Simulation summary

| crystal | space group | case | functional | average volume per atom [Å^3/atom] |
|---|---|---|---|---|
| SrGa | Cmcm, orthorhombic | - | r2SCAN | 31.3 |
| ordered Zn0.625Hg0.375Se0.5Te0.5 | Cm, monoclinic | - | PBEsol | 27.5 |
| Cu7Sn | Fm-3m, cubic | - | r²SCAN+SOC | 12.8 |
| ZrMnAu2 | P4/nmm | - | r2SCAN | 18.1 |
| Ba4Ru3O10 | Cmce, orthorhombic | - | PBE | 15.1 |
| MgZn2-type YRe2 | - | - | r²SCAN+rVV10 | 18.4 |
| Li2AgNpS4 | P2/m | - | r2SCAN | 19.2 |
| ordered Sn0.125Ge0.75Si0.125 | P3m1, trigonal | at 0.5 GPa | PBEsol | 23.7 |
| Co2UN2 | P4mm, tetragonal | - | r2SCAN | 11.9 |
| Sr4Te3 | R-3m, rhombohedral | - | PBEsol | 39.5 |
| K3Ba4AgHf4Ta4O24 | P-43m, cubic | - | r2SCAN | 13.6 |
| RbLi4NbO5 | P-1, triclinic | - | r2SCAN | 11.1 |
| Ba3Ag2 | R-3, rhombohedral | - | r²SCAN+rVV10 | 39.9 |
| Y3AsTe2 | P-3m1, trigonal | - | MACE-MPA-0 (machine-learned potential) | 27.7 |
| Ta2HgBr6 | C2/m, monoclinic | - | rev-vdW-DF2 | 28.1 |
| TiNiCuAl | F-43m, cubic | - | AM05 | 12.8 |